First-principles data

Compound, Space group, Case, Theory, Remark, Result
AuKSe2O8, P-1, on the lattice of KAuS2O8, PBEsol, -, harmonic mean of the directional hole effective masses 2.177 m_e; median photon energy hν for optical transitions 7.043 eV
BaNa2SiTe4, I-42m, -, mBEEF, -, harmonic mean of the directional hole effective masses 0.817 m_e
GeSi4C5, I-4, -, PBEsol, -, harmonic mean of the directional hole effective masses 0.469 m_e; Hill shear modulus 179.0 GPa; E_Hill 420.1 GPa; stiffness matrix element C11 416.6 GPa; stiffness matrix element C12 93.51 GPa
B4AsP3, P-43m, -, r2SCAN, -, harmonic mean of the directional hole effective masses 0.260 m_e; median photon energy hν for optical transitions 6.306 eV; energy relative to the composition-weighted average of BP and BAs in their F-43m forms 12.43 meV per atom
CoPS, P21/c, -, r2SCAN+rVV10, -, harmonic mean of the directional hole effective masses 0.339 m_e
Tl2KRbCl4, P2/m, -, r2SCAN, doubtful, harmonic mean of the directional hole effective masses 1.862 m_e
Na4CsH5, C2/m, -, SOGGA, -, harmonic mean of the directional hole effective masses 1.228 m_e
Si2SeO3, C2, -, TM, -, harmonic mean of the directional hole effective masses 2.406 m_e
GaBPAs, Pmm2, -, HLE16, -, harmonic mean of the directional hole effective masses 0.252 m_e
SnClF3, Cmcm, at 3 GPa, MS0, -, harmonic mean of the directional hole effective masses 3.422 m_e
P4SeO7, P-1, at 8 GPa, TASK, doubtful, harmonic mean of the directional hole effective masses 1.592 m_e
NaPb4Ta3O12, Im-3m, -, r2SCAN, -, harmonic mean of the directional hole effective masses 0.568 m_e